- a-O60Sc40, Al(i) defect, mean of the individual site values: HSE06 hybrid DFT (remark: this method missed its lab check; a learned potential made the glass) vertical CTL (+1 → +2) vs. VBM 2.28 eV, E_CBM − ε_vert(+1→+2) 3.21 eV
- Pb4CdSTe4 [R-3m], +0.8% biaxial strain in the (0001) plane: r2SCAN meta-GGA ΔE vs. the undeformed cell 0.857 meV per atom, mean in-plane stress σ∥ (positive = tensile) 0.537 GPa
- Zr4GaC2P [P-6m2, hexagonal]: r2SCAN meta-GGA cell volume per atom 16.4 Å³ per atom
- IrPt2Zn8 [Immm]: r2SCAN meta-GGA mean Ir Bader volume 20.3 Å3, mean Pt Bader volume 20.7 Å3, mean Zn Bader volume 12.1 Å3
- K2Cu(CO3)2 [Fdd2, orthorhombic]: r2SCAN meta-GGA modulus of rigidity (G) 15.2 GPa, Young's modulus 40.3 GPa, Poisson coefficient 0.33, ρ 2.82 g/cm^3, bulk modulus (K) 29.3 GPa, universal anisotropy index A^U 2.7 [experimental value: density = 2.79 g/cm³ (single crystal)]
- NdPtIn [P-62m, hexagonal]: r2SCAN meta-GGA wavelength of the dip in reflectivity 420 nm, reflectivity at the bottom of the spectral dip 43 %
- CaIr2Al10 [Cmcm, orthorhombic]: r2SCAN meta-GGA real part ε1 of the complex permittivity for 633 nm light 8.4, ε″(633 nm) 36
- Fe3Pb [P4mm, tetragonal]: r2SCAN meta-GGA (remark: not the ground state) enthalpy of formation 0.46 eV per atom
- BaGd2Si3O10 [P2_1/m, monoclinic]: r2SCAN meta-GGA modulus of rigidity (G) 34 GPa, Young's modulus 91 GPa
- BaCaY4O8 [F-43m, cubic]: r2SCAN meta-GGA enthalpy of formation -3.64 eV per atom
- a-TiO2–La2O3–HfO2 (45.1 mol% TiO2, 22 mol% La2O3, 32.9 mol% HfO2): r2SCAN+rVV10 (remark: a learned potential made the glass; this method failed its lab check; its conductivities tend to be low) Allen–Feldman thermal conductivity κAF at 300 K 0.785 W/mK, thermal diffusivity at 300 K 0.332 mm²/s
- NiO2 [P6_3mc, hexagonal], ultrathin sheet, number of layers: 4: HSE06+D3 cleaving energy 0.29 J/m^2
- La4Ti2MgZnN2 [I4/mmm, tetragonal]: PBEsol+DMFT highest long-lived on-site d-electron moment in the paramagnetic (PM) phase 0.683 Bohr magnetons, maximum instantaneous local moment of a d shell 1.582 Bohr magnetons, mass enhancement factor 1.673
- ThSiO4 [P21/c]: r2SCAN shifted to the HSE06 gap n∞ 1.86, electronic dielectric constant 3.44, refractive index at 589 nm 1.88, long-wavelength Δn 0.014, birefringence at 589 nm 0.014, Abbe value 62 [experimental value: refractive index = 1.9 (huttonite (monazite type), single crystal, at 589 nm, mean index, natural mineral)]
- La2ZrNi9 [R-3m, rhombohedral]: r2SCAN meta-GGA La 5d partial density of states at the Fermi level per eV per La atom 0.33, La 4f partial density of states at the Fermi level per eV per La atom 0.054, Zr 4d partial density of states at the Fermi level per eV per Zr atom 0.79, Ni 3d partial density of states at the Fermi level per eV per Ni atom 0.69
- AgTaS3 [Cmcm, orthorhombic], W(Ta) defect, growth conditions most conducive to defect formation: r2SCAN with HSE06 band edges formation energy ΔEf with the Fermi level at the center of the bandgap 1.40 eV